- hexagonal Ca2Ga3Rh [P63/mmc, no. 194]: r²SCAN distance between nearest gallium atoms 2.66 Å, closest Rh–Ga contact distance 2.67 Å, closest Ca–Ga contact distance 3.11 Å
- orthorhombic GeMn3Sc2 [Ama2, no. 40]: r²SCAN calculated bandgap energy 0.00 eV